Calculated properties

[r2SCAN meta-GGA] orthorhombic CaGa2O4 in Pna2_1, no. 33: longitudinal piezoelectric e constant maximised over direction = 0.75 C/m2, largest longitudinal piezoelectric modulus d = 5.4 pC/N, largest piezoelectric shear constant d = 10.6 pC/N, magnitude of the piezoelectric charge constant under hydrostatic pressure = 4.0 pC/N, maximum longitudinal piezoelectric voltage coefficient g_33* = 51.7 mV m/N, highest electromechanical coupling constant K² (thickness mode) = 3.2 %
[r2SCAN meta-GGA] TaCoNiGa in F-43m: total magnetic moment per atom = 0.00 μB per atom
[r2SCAN + spin-orbit coupling] ScNbCo2Bi2 in Pmn21 (remark: The undoped crystal's own electrons and holes change the coefficient by 10 μV/K or more up to 10¹⁹ per cm³ at 900 K, and the second set's often at heavier doping and lower temperature too. Those values hang on the gap, and on giving electrons and holes the same relaxation time. HSE06 gives these bands a gap of 1.01 eV): Seebeck coefficient S_a of the undoped material at 600 K = 368 μV K⁻¹, Seebeck coefficient S_a of the undoped material at 900 K = 186 μV K⁻¹, intrinsic S_bb(600 K) = -725 μV K⁻¹, intrinsic S_bb(900 K) = -393 μV K⁻¹, Seebeck tensor component S_cc at 600 K without doping = -196 μV K⁻¹, Seebeck tensor component S_cc at 900 K without doping = -265 μV K⁻¹
[r2SCAN+rVV10] (0001)-oriented trigonal Bi4CaMg5 surface in P-3m1, no. 164: VBM depth below vacuum = 4.04 eV
[r2SCAN meta-GGA] V2Mo2Al in C2/m: V-site V_zz = 1.53 ×10²¹ V/m², V-site field-gradient asymmetry parameter = 0.65, absolute value of the nuclear quadrupole coupling constant of vanadium = 1.92 MHz, highest ν_NQR(V) = 0.394 MHz, Mo-site V_zz = 3.46 ×10²¹ V/m², Mo-site field-gradient asymmetry parameter = 0.14
[r2SCAN+rVV10] (101)-oriented tetragonal ordered MgSn0.5Si0.5As2 surface in I-4, no. 82, Mg-terminated, with As and Sn beneath and, on the other side, As-terminated, with Mg beneath: surface energy averaged over both terminations = 1.03 J/m², isotropic part of the mean tensile surface stress = 1.8 N/m
[HSE06 hybrid DFT] AlSb(100)/CuInTe2(001) heterostructure, lattice match 3 (remark: not checked against measurements): VBO (AlSb relative to CuInTe2) = -0.41 eV, CBO (AlSb relative to CuInTe2) = 0.31 eV
[r2SCAN meta-GGA] CeHgSbO in P4/nmm: energy above hull (E_hull) = 133 meV atom⁻¹, atomisation energy per atom = 4.15 eV/atom, calculated density = 8.71 g/cm3, formation energy per atom including spin-orbit coupling = -1.710 eV/atom
[r2SCAN meta-GGA] orthorhombic Au3Sr3Zn2 in Cmcm, no. 63: R at λ = 450 nm = 58 %, R at λ = 550 nm = 62 %, R at λ = 633 nm = 62 %, R at λ = 650 nm = 62 %
[DFT (PBEsol)] ZrIn3 in I4/mmm: min. optical phonon freq. at Γ (imag. as negative) = 78.89 cm-1
[r2SCAN+rVV10 shifted to the HSE06 gap] C12H17ClN4O in P-1: direct absorption edge (α = 1 μm⁻¹) = 4.06 eV, theoretical absorption threshold measured from the band-gap energy = 0.04 eV, direct absorption edge (α = 10 μm⁻¹) = 4.07 eV, direct absorption coefficient at 589 nm = 0.00 per μm, ideal solar conversion efficiency of a 0.5 micron thick PV cell without phonon-assisted absorption = 0.0 %
[HSE06 + spin-orbit coupling] SrInTaO5 in C2/c, holes: thermopower at 300 K for a doping level of 1e+18 cm⁻³ = 688 μV K⁻¹, thermopower at 300 K for a doping level of 1e+19 cm⁻³ = 490 μV K⁻¹, thermopower at 300 K for a doping level of 1e+20 cm⁻³ = 294 μV K⁻¹, thermopower at 300 K for a doping level of 1e+21 cm⁻³ = 114 μV K⁻¹
[DFT (PBEsol)] (100)-oriented orthorhombic ordered AgTe0.5S0.5 surface in Cmc2_1, no. 36, 11.1 Å thin film (remark: doubtful: the gap is so narrow that the bands may be crossed or inverted): theoretical E_g^dir = 0.285 eV
[r2SCAN meta-GGA] Ti2NbMo2 in R-3m: Ti-site V_zz = 0.01 ×10²¹ V/m², Nb-site V_zz = 1.52 ×10²¹ V/m², Nb-site field-gradient asymmetry parameter = 0.00, absolute value of the nuclear quadrupole coupling constant of niobium = 11.7 MHz, highest ν_NQR(Nb) = 1.96 MHz, Mo-site V_zz = -2.56 ×10²¹ V/m²
[r2SCAN meta-GGA] tetragonal Co3MnN4 in I-42m, no. 121: unscreened Drude plasma energy = 2.43 eV, lowest principal unscreened plasma frequency = 2.26 eV, energy of the lowest-lying plasmon = 10.08 eV, localised surface plasmon Q factor (−ε_1/ε_2) for 633 nm light = 0.10, absorptance averaged over the solar spectrum in the opaque limit = 39 %, luminous transmittance T_lum for a 10 nm thin film = 22 %
[r2SCAN meta-GGA] tetragonal AuRhTi2 in I4/mmm, no. 139: magnetic transition temperature (MFA) = 292 K, T_CW = 235 K, width of the magnon spectrum = 583 meV